In2Ga2N3As in Pmm2, +1.2% biaxial strain in the (010) plane | PBEsol | V/N: 16 Å^3/atom
Pd2RhO6 in P42/mnm, #136 | r²SCAN | minimum rhodium–oxygen bond distance d_min: 1.93 Å | minimum palladium–oxygen bond distance d_min: 1.97 Å
La2Ru4Ge3P in P4mm | r²SCAN | bare plasma frequency ω_pl: 3.68 eV | √⟨v_F²⟩: 4.93 ×10⁵ m/s | product of resistivity and mean free path: 19.0 ×10⁻¹⁶ Ω m² | min. plasma freq.: 3.11 eV | maximum Drude plasma frequency: 4.61 eV | ρλ product along the best axis: 13.6 ×10⁻¹⁶ Ω m²
Rh4PdIn5 in P4/mmm | r²SCAN | electric field gradient V_zz at Pd: 1.44 ×10²¹ V/m² | η_Q(Pd): 0.00 | absolute value of the nuclear quadrupole coupling constant of palladium: 23.0 MHz | position of the highest-frequency peak in the palladium NQR spectrum: 6.90 MHz
CoMoPoO6 in P21212 | r²SCAN+U+rVV10 | heat of formation: -1.5 eV atom⁻¹
AgCuCdSiS4 in I-4, S vacancy, in the growth that favours it most | r²SCAN with HSE06 band edges | ΔH_f (E_F = E_VBM + E_g/2): 1.81 eV
Ba3Zn8Al3 in Immm, #71 | r²SCAN | DOS at the Fermi level: 0.46 per eV per atom
Zn4B2S6O25 in P-3 | r²SCAN | vibrational free energy at 50 K: 100 meV/atom | vibrational free energy at 100 K: 98 meV/atom | vibrational free energy at 200 K: 90 meV/atom | vibrational free energy at 298 K: 76 meV/atom | vibrational free energy at 600 K: 4 meV/atom | vibrational free energy at 1000 K: -141 meV/atom
KMoSbO5 in P21/c | r²SCAN | V/N: 18 Å^3/atom
TaCoGe in P63mc, #186 | SOGGA11 | V/N: 15 Å^3/atom
Sc2Pt4GeSi in Amm2, #38 | r²SCAN | C_abs/V of a small sphere in water (400–700 nm): 10 μm²/μm³ | C_abs/V of a small sphere in water (700–1350 nm): 4.8 μm²/μm³
Ba8Au2In3 in Cmmm, #65 | r²SCAN | real part ε_1 of the complex permittivity for 633 nm light: -3.6 | imaginary part of the dielectric constant at a wavelength of 633 nm: 13
PbSiGe6 in I-4, +3% biaxial strain in the (001) plane | r²SCAN | wavenumber of the lowest-lying optical phonon at the Brillouin zone centre (negative if imaginary): 65.18 1/cm
W2Ni5Ir2 in P-1 | r²SCAN | electric field gradient V_zz at W: -8.76 ×10²¹ V/m² | η_Q(W): 0.84
InTiSnCl6 in C2, #5 | r²SCAN+U+rVV10 | centre of gravity of the occupied Sn 5s states with respect to the top of the valence band: -5.24 eV | per-atom electron population of the occupied Sn(5p) states: 1.4 | per-atom electron population of the occupied Cl(3p) states: 5.4 | centre of gravity of the occupied Cl 3p states with respect to the top of the valence band: -3.37 eV
Ba3In2O6 in I4/mmm, #139, +1.5% uniaxial strain along [100] | r²SCAN | hole eff. mass (directional harmonic avg.): 0.937 mₑ | total energy per atom referenced to zero strain: 0.758 meV/atom | σ (uniaxial, tension positive): 1.031 GPa
SrMg3TiN4 in I41/a, #88, substitutional vanadium impurity at the magnesium site, site 16f at 0.02 0.41 0.06 | r²SCAN with HSE06 band edges | photoluminescence linewidth at room temperature for recombination of a conduction-band electron with the defect in charge state +3: 0.56 eV
SrAgSeBr in R-3m, #166 | r²SCAN+rVV10 | energy above the hull (EAH): 36 meV/atom | crystal binding energy relative to isolated atoms: 3.84 eV atom⁻¹ | density: 5.14 g cm⁻³
C8H6MoO3 in P21/c, #14 | r²SCAN+rVV10 | mean Bader basin volume V_Bader of Mo: 13.9 Å3 | mean Bader basin volume V_Bader of H: 6.6 Å3 | mean Bader basin volume V_Bader of C: 11.3 Å3 | mean Bader basin volume V_Bader of O: 19.7 Å3
NiAs-type BaO | PBEsol | B_0: 77 GPa [measured: BaO (Fm-3m): bulk modulus 74.06 GPa (298 K, isothermal)]
BaPtAl3 in I4mm | MACE-MPA-0 (machine-learned potential) | G_H: 33.17 GPa | Hill Young's modulus E_H: 85.18 GPa | C11: 102.5 GPa | C12: 38.46 GPa | C13: 52.19 GPa | C33: 101.9 GPa
BaTaO3 in Pm-3m, #221 | PBEsol | modulus of rigidity: 98 GPa | modulus of elasticity: 253 GPa
Al3AsSb2 in P3m1, #156 | PBEsol | B_0: 58 GPa
NaLi3N in Fd-3m, #227 | r²SCAN | B_0: 31 GPa
Sr3ZnAl4 in Pmmn, #59 | r²SCAN | B_0: 38 GPa
C4SeS5 in Pc, #7, at 2 GPa | HSE06+D3 | electron band mass: 0.79 mₑ
Zr2Pd2InBi in I-42d, #122 | r²SCAN shifted to the HSE06 gap | calculated absorption edge offset above E_g: 0.28 eV | direct absorption onset at α = 10 μm⁻¹: 1.37 eV | direct absorption coefficient at 589 nm: 53 per μm | theoretical maximum power conversion efficiency of a 0.5 μm thick solar cell from direct absorption: 15.0 %
BaSr in Cmmm, #65 | r²SCAN | maximum ρλ over the transport axes: 59.9 ×10⁻¹⁶ Ω m² | transport spin polarisation: 17 %
Zr4InAl in C2/m | r²SCAN | average imaginary part of the interband relative permittivity (800–2500 nm): 39
tungstenite (WS2) in P63/mmc, #194, O_i, in the growth that favours it most | r²SCAN+rVV10 with HSE06 band edges (remark: further charges may be stable) | ΔH_f (E_F = E_VBM + E_g/2): 2.05 eV
Ag2SeF6 in P42/mnm, #136, V_Ag, in the growth that favours it most | r²SCAN with HSE06 band edges (remark: further charges may be stable; By its imaginary polar vibration the perfect crystal would distort at 0 K, and these numbers are for the undistorted form; Its formation energy is below zero at every Fermi level, so either the crystal takes up this defect in bulk, or a competing phase that would limit it isn't listed) | ΔH_f (E_F = E_VBM + E_g/2): -1.58 eV
CoNi4 in R-3m, #166 | r²SCAN | per-axis rms displacement of Co atoms from equilibrium at 298 K: 0.067 Å | per-axis rms displacement of Ni atoms from equilibrium at 298 K: 0.066 Å